Computed values

Calculations on wurtzite BeO in P63mc with PET-OMAD-S (machine-learned potential) yield a volume of the unit cell of 27.51 Å³, a number of formula units Z of 2 and a volume per atom of 6.877 Å³.

Calculations on wurtzite GaAs with DFT-r2SCAN yield a conventional cell volume (4 atoms) of 91.10 Å³.

Calculations on RbAg2I3 in Cmcm with DFT-PBEsol yield a volume of the unit cell of 891.8 Å³ and a number of atoms in the cell of 24.

With BLYP, we obtain for YNiAl in P-62m a cell volume V (9 atoms) of 170.5 Å³.

With PET-OMat-S (machine-learned potential), we obtain for CdZnSnO4 in Imma a unit cell volume of 374.8 Å³, a number of formula units Z of 4 and a volume per atom of 13.39 Å³.

Calculations on 1T-HfSe2 in P-3m1 with PBE+D3(BJ) yield a unit cell volume (Z = 1) of 72.59 Å³.

With DFT-r2SCAN, we obtain for Ir3Cu5 in P4/n a unit cell volume (Z = 4) of 410.2 Å³ and a volume per atom of 12.82 Å³.

Calculations on MoWN2 in P-6m2 with DFT-PBEsol yield a cell volume of 40.00 Å³ and a number of atoms in the cell of 4.

Calculations on Cr5Si in P-3m1 with DFT-r2SCAN yield a cell volume V (Z = 1) of 67.31 Å³ and a volume per atom of 11.22 Å³.

With DFT-PBEsol, we obtain for Ga3NPAs in Cm a unit cell volume (12 atoms) of 209.8 Å³.

Calculations on FeGa in Cmcm with r²SCAN+rVV10 (remark: not the ground state) yield a cell volume V (Z = 4) of 104.5 Å³.

With DFT-r2SCAN, we obtain for YBi2O4Cl in P4/mmm a cell volume V (Z = 1) of 133.8 Å³.

With PET-MAD-S 1.6 (machine-learned potential), we obtain for Cu2Au2Sn in P3m1 a cell volume (Z = 1) of 86.88 Å³.

With MACE-MPA-0+D3(BJ) (machine-learned potential), we obtain for SrCaMgS3 in C2/c a cell volume V of 531.7 Å³ and a number of formula units Z of 4.

Calculations on Ba2Mg16Ga in C2/m with DFT-r2SCAN yield a cell volume (38 atoms) of 982.7 Å³.

With SevenNet-l3i5 (machine-learned potential), we obtain for Pt12Pd2Au in C2/m a volume of the unit cell of 474.4 Å³ and a number of formula units Z of 2.

Calculations on Mn3SO8 in P2 with DFT-PBEsol (remark: not the ground state) yield a volume of the conventional unit cell of 106.2 Å³ and a number of formula units Z of 1.

Calculations on C10H12Cl2AuN4O2 in P-1 with r²SCAN+D3(BJ) yield a unit cell volume (Z = 1) of 320.1 Å³ and a volume per atom of 10.32 Å³.

With DFT-HSE06, we obtain for Hf2C in R-3m a volume of the unit cell (hexagonal axes, 9 atoms) of 148.0 Å³.

With DFT-r2SCAN, we obtain for HfZr2VN4 in Cm a conventional cell volume of 181.3 Å³ and a number of atoms in the cell of 16.

Calculations on stannite Cu2HgSiTe4 in I-42m with PET-OMAD-S (machine-learned potential) yield a conventional cell volume of 440.3 Å³ and a number of atoms in the cell of 16.

With DFT-PBE, we obtain for In2GaAlP4 in Fmm2 a unit cell volume of 1501 Å³ and a number of formula units Z of 8.

Calculations on MgZn5S4Te2 in R3 with DFT-r2SCAN yield a unit cell volume (hexagonal axes, 36 atoms) of 825.9 Å³ and a volume per atom of 22.94 Å³.

With r²SCAN+rVV10, we obtain for Zn2Sn2Sb3As in C2 a unit cell volume of 472.2 Å³ and a number of formula units Z of 2.